First-principles data

r²SCAN run on Fe2Ir2H (I4/mmm, no. 139) finished: unit cell volume (Z = 2) = 111.7 Å³
r²SCAN run on BaGaF5 (P2_12_12_1, no. 19) finished: cell volume (Z = 4) = 390.0 Å³, volume per atom = 13.93 Å³
EAM (force field) run on Fe8Co3Pt2Ni3 (Amm2, no. 38) finished: volume of the conventional unit cell (Z = 2) = 371.0 Å³
r²SCAN run on Sc5Zr5As6 (Amm2, no. 38) finished: volume of the unit cell (Z = 2) = 624.6 Å³, volume per atom = 19.52 Å³